Computed values

compound; symmetry; method; calculated band gap indirectness (E_dir − E_g) from the optimally tuned hybrid [eV]
orthorhombic Pb3O4; Pbam; an optimally tuned hybrid (PBE-based, with a spin-orbit correction); 0.70
monoclinic Y3BiS6; P2_1/m; an optimally tuned hybrid (PBE-based, with a spin-orbit correction); 0.05